Simulation summary

[Stillinger-Weber (force field)] Zn3S2Se (P3m1, no. 156): cell volume V = 125.2 Å³, number of formula units Z = 1
[r²SCAN+rVV10] Sc2PdSb2 (R3m): unit cell volume (hexagonal axes) = 346.6 Å³, number of atoms in the cell = 15, volume per atom = 23.11 Å³
[PBEsol] Ta2Li16As8O (R-3, no. 148): cell volume V (hexagonal axes) = 1382 Å³, number of formula units Z = 3
[r²SCAN] Ga2RhCo (P4/mmm, no. 123): volume of the conventional unit cell (4 atoms) = 51.36 Å³
[r²SCAN] Mo2ScCuO8 (C2/m, no. 12): cell volume = 566.9 Å³, number of formula units Z = 2
[vdW-DF3-opt2] ZnAgAl (P-6m2, no. 187): unit cell volume (3 atoms) = 49.44 Å³
[r²SCAN+rVV10] InPtS4 (P-1, no. 2): unit cell volume (Z = 2) = 302.9 Å³
[r²SCAN+U] MoFeF6 (Imma, no. 74): volume of the conventional unit cell = 610.6 Å³, number of formula units Z = 4
[LDA] InCs2H5 (P4/mmm, no. 123): unit cell volume (Z = 1) = 158.8 Å³, volume per atom = 19.85 Å³
[MACE-MPA-0 (machine-learned potential)] Al6NAs5 (R3, no. 146): cell volume (hexagonal axes) = 743.6 Å³, number of formula units Z = 3
[PBEsol] Co2CuMo (P4/mmm, no. 123): cell volume V (Z = 1) = 46.12 Å³
[r²SCAN] In2LuKBr6 (R3, no. 146): unit cell volume (hexagonal axes, 30 atoms) = 1117 Å³
[r²SCAN] CuMg4La (P-62m, no. 189): unit cell volume (Z = 3) = 418.7 Å³
[PBEsol] CoMn3Ni4 (P4/mmm) (remark: not the ground state): cell volume V = 83.91 Å³, number of atoms in the cell = 8
[HSE06] Cs2Cd2SPo2 (C2/m): cell volume (14 atoms) = 563.3 Å³
[LDA] MgGeN2 (I-42d, no. 122): volume of the unit cell = 183.6 Å³, number of atoms in the cell = 16
[LDA] NaAs3 (R-3m, no. 166): cell volume (hexagonal axes, 12 atoms) = 376.5 Å³, volume per atom = 31.37 Å³
[N12] Zr2BC (Amm2, no. 38): cell volume (8 atoms) = 98.76 Å³, volume per atom = 12.35 Å³
[r²SCAN] C15 Bi2K: unit cell volume = 863.8 Å³, number of formula units Z = 8
[r²SCAN] SnAgHf (P-62m, no. 189): unit cell volume (9 atoms) = 185.3 Å³
[TPSS] Nb4CN3 (Pmm2, no. 25): conventional cell volume (16 atoms) = 173.2 Å³
[r²SCAN] Ti3MoSi4 (Pmmm, no. 47): volume of the unit cell (8 atoms) = 115.2 Å³
[r²SCAN] Hg3Zn2MgSe4Te2 (Cm, no. 8): cell volume = 683.1 Å³, number of atoms in the cell = 24, volume per atom = 28.46 Å³
[PBE] GaIn2N3 (Cmc2_1, no. 36): volume of the unit cell (Z = 4) = 347.6 Å³